{"compound": "CsNa2As", "space_group": "Fm-3m", "method": "PBEsol+D3", "volume of the unit cell (Z = 4) [Å³]": 446.0}
{"compound": "Sr5Si3", "space_group": "I4/mcm", "method": "DFT-PBE", "volume of the unit cell [Å³]": 1033, "number of formula units Z": 4, "volume per atom [Å³]": 32.29}
{"compound": "Ca5(PO4)3F", "space_group": "P63/m", "method": "HSE06+D3", "volume of the unit cell [Å³]": 509.9, "number of atoms in the cell": 42, "volume per atom [Å³]": 12.14}
{"compound": "PbFe2SnO6", "space_group": "P4/mmm", "method": "PET-OMat-S (machine-learned potential)", "volume of the unit cell (Z = 1) [Å³]": 119.7}
{"compound": "Ga3N2Sb", "space_group": "P3m1", "method": "PET-MAD-S 1.6 (machine-learned potential)", "volume of the unit cell [Å³]": 192.0, "number of atoms in the cell": 12, "volume per atom [Å³]": 16.00}
{"compound": "Hg2Co3O7", "space_group": "Cm", "method": "DFT-r2SCAN", "volume of the unit cell [Å³]": 375.1, "number of atoms in the cell": 24}
{"compound": "SrHg2Sn2", "space_group": "I4/mmm", "method": "DFT-HSE06", "volume of the unit cell [Å³]": 285.0, "number of atoms in the cell": 10}
{"compound": "LuPtP", "space_group": "F-43m", "method": "r²SCAN+rVV10", "volume of the unit cell [Å³]": 224.4, "number of atoms in the cell": 12}
{"compound": "RbBeSb", "space_group": "P63/mmc", "method": "DFT-r2SCAN", "volume of the unit cell [Å³]": 179.7, "number of atoms in the cell": 6, "volume per atom [Å³]": 29.95}
{"compound": "SnSi3", "space_group": "Pmmn", "method": "GFN1-xTB (tight binding)", "volume of the unit cell [Å³]": 193.3, "number of formula units Z": 2, "volume per atom [Å³]": 24.16}
{"compound": "GeAs2Te4", "space_group": "R-3m", "method": "r²SCAN+rVV10", "volume of the unit cell (hexagonal axes, 21 atoms) [Å³]": 587.4, "volume per atom [Å³]": 27.97}
{"compound": "RuPdGe2", "space_group": "Pmc21", "method": "DFT-r2SCAN", "volume of the unit cell [Å³]": 122.7, "number of atoms in the cell": 8}
{"compound": "Li2HfTiRh2Ge2", "space_group": "P-4m2", "method": "DFT-r2SCAN", "volume of the unit cell [Å³]": 113.8, "number of atoms in the cell": 8}
{"compound": "ZnCuTeF", "space_group": "P4/nmm", "method": "PET-MAD-S 1.6 (machine-learned potential)", "volume of the unit cell (Z = 2) [Å³]": 131.6}
{"compound": "Lu2Si2O7", "space_group": "P-1", "method": "DFT-r2SCAN", "volume of the unit cell [Å³]": 507.3, "number of formula units Z": 4, "volume per atom [Å³]": 11.53}
{"compound": "Sr2ScNbO6", "space_group": "P4/mmm", "method": "DFT-r2SCAN", "volume of the unit cell [Å³]": 133.7, "number of formula units Z": 1}
{"compound": "In3GaO6", "space_group": "R3", "method": "PET-MAD-S 1.6+D3(BJ) (machine-learned potential)", "volume of the unit cell (hexagonal axes) [Å³]": 353.4, "number of formula units Z": 3}
{"compound": "TiNiAl6", "space_group": "C2", "method": "SevenNet-l3i5 (machine-learned potential)", "remark": "doubtful: it relaxed to a cell whose proportions differ from the given one's by over 8%", "volume of the unit cell [Å³]": 730.7, "number of atoms in the cell": 48}
{"compound": "CaGa2P2", "space_group": "P63/mmc", "method": "DFT-r2SCAN", "volume of the unit cell (10 atoms) [Å³]": 209.4}
{"compound": "Ni2CoSe3", "space_group": "P63/mcm", "method": "r²SCAN+rVV10", "volume of the unit cell (12 atoms) [Å³]": 188.9}
{"compound": "KMgBi", "space_group": "P4/nmm", "method": "DFT-PBEsol", "volume of the unit cell (Z = 2) [Å³]": 197.3, "volume per atom [Å³]": 32.88}
{"compound": "ErMn4C4", "space_group": "P42/nmc", "method": "DFT-PBE", "volume of the unit cell (18 atoms) [Å³]": 165.8}
{"compound": "CrAt3", "space_group": "R-3", "method": "r²SCAN+rVV10", "volume of the unit cell (hexagonal axes) [Å³]": 890.4, "number of formula units Z": 6}
{"compound": "SrZnPd2Ga", "space_group": "I-4m2", "method": "DFT-HSE06", "volume of the unit cell [Å³]": 204.8, "number of formula units Z": 2, "volume per atom [Å³]": 20.48}